We ran r²SCAN+U on a neutral O vacancy in Co2B2O5 (space group P-1) (site 2i at 0.06 0.86 0.3, O-rich) and found that its ΔM_tot is 0.0 Bohr magnetons.
When tetragonal La2 Pd4 Sn1 Zn3 (space group P-4m2) is calculated with r²SCAN, the average QTAIM atomic volume of La is 22.6 Å³, the average QTAIM atomic volume of Pd is 22.4 Å³, the average QTAIM atomic volume of Zn is 15.2 Å³ and the average QTAIM atomic volume of Sn is 22.0 Å³.
We ran r²SCAN on triclinic Ge4 Ir1 Pd2 (space group P-1) (+1% [001] uniaxial strain) and found that its atomic volume is 16.7 A^3/atom.
When HgWO3F2 (space group P21/m) is calculated with r²SCAN shifted to the HSE06 gap, the direct-transition absorption onset at α = 1 × 10⁴ cm⁻¹ is 5.23 eV, the calculated absorption onset relative to the band gap is 0.40 eV, the direct-transition absorption onset at α = 10 × 10⁴ cm⁻¹ is 5.48 eV, the absorption coefficient at 589 nm from direct transitions is 0.00 per μm and the ideal solar cell efficiency for a 0.5 μm thick absorber with direct absorption only is 0.0 %.
When ZrOS (100) [P2_13] covered by CsPbBr3 (010) [Pnma] is calculated with r²SCAN+rVV10, the interface separation energy is 1.39 J m-2, the minimum interfacial distance is 2.41 Å and the interfacial dipole energy is 1.54 eV.
We ran r²SCAN on tetragonal Ir1 Zr4 (space group I4/m) (remark: the crystal is unstable) and found that its energy release (−ΔE) on reactive uptake of H2 is 2.24 eV per molecule.
Experiment gives BaS3 (P-421m) a density of 3.94 g/cm³ (single crystal, X-ray density, X-ray diffraction). When orthorhombic BaS3 (barium trisulfide) (space group Aea2) is calculated with r²SCAN+rVV10, the distance to the convex hull is 54 meV/atom, the atomisation energy per atom is 4.13 eV atom⁻¹ and the crystal density is 3.49 g/cm³.
We ran r²SCAN+rVV10 on Im-3m Nb(110) on Fm-3m PtSn2(110) and found that its interface separation energy is 3.31 J m-2, its minimum interfacial distance is 2.80 Å and its CPD is 0.253 eV.